DFT results

crystal; space group; functional; result
AlN; Fm-3m; r²SCAN; volume of the unit cell (Z = 4) 65.84 Å³
trigonal SnZnSe2 (tin zinc selenide); P3m1; PET-MAD-S 1.6+D3(BJ) (machine-learned potential); "volume of the unit cell 220.4 Å³; number of formula units Z 2"
Sc5Ga2C3; R-3m; MACE-MPA-0 (machine-learned potential); "volume of the unit cell (hexagonal axes, Z = 3) 485.4 Å³; volume per atom 16.18 Å³"
rhombohedral Sr-Ni-Cu-Ga compound Sr2NiCu3Ga2; R3m; r2SCAN+rVV10; volume of the unit cell (hexagonal axes, 24 atoms) 481.7 Å³